Simulation summary

With HSE06, we obtain for Rb₂AuCl in Cmcm (uniaxial [010] strain of +2.4%) a distance from gold to the furthest atom in its first coordination sphere of 2.997 angstrom and a ⟨ε_⊥⟩ of -0.500 %.